Computed values

| compound | symmetry | theory | remark | result |
|---|---|---|---|---|
| Rh$_3$NiGa$_2$ intermetallic | P4/mmm | PBEsol+DMFT | - | electronic heat capacity coefficient γ 37.122 mJ/(mol K²) |
| Pm$_2$Ag intermetallic | P4/mmm | r2SCAN, quasi-harmonic to first order, at constant pressure, with the electrons' part, if any | - | heat capacity at constant pressure at 300 K by r2SCAN 77.1 J/(mol K) |
| Rb8Ga5H15 | Fd-3 | r²SCAN | - | isochoric heat capacity (50 K) 227 J/(mol K); isochoric heat capacity (100 K) 311 J/(mol K); isochoric heat capacity (200 K) 406 J/(mol K); isochoric heat capacity (298 K) 473 J/(mol K); isochoric heat capacity (600 K) 588 J/(mol K); isochoric heat capacity (1000 K) 647 J/(mol K) |
| Pd5Cd | P4/mmm | PBEsol+DMFT | - | electronic heat capacity coefficient γ 27.480 mJ/(mol K²) |
| lead indium oxide Pb$_3$In$_4$O$_{12}$ | P$\bar{1}$ | r2SCAN+rVV10, harmonic, at constant volume | - | harmonic heat capacity at 298 K by r2SCAN 380 J/(mol K) |
| MnPd$_6$Ga$_2$ intermetallic | C2/m | r²SCAN | - | energy above hull 71 meV/atom; cohesive energy 4.24 eV/atom; states at Fermi level 0.45 per eV per atom; unenhanced Sommerfeld coefficient 9.54 mJ/(mol K²); density 10.47 g/cm³ |
| Zr$_{0.95}$Sr$_{0.05}$O$_{1.95}$ glass | - | r2SCAN+rVV10 | a learned potential made the glass | vibrational entropy at 300 K 2.27 k_B per atom; zero-point energy 67.6 meV/atom |
| Si$_{0.68}$Li$_{0.21}$Y$_{0.11}$O$_{1.63}$ glass | - | r2SCAN+rVV10 | a learned potential made the glass | vibrational entropy at 300 K 1.84 k_B per atom; zero-point energy 95.6 meV/atom |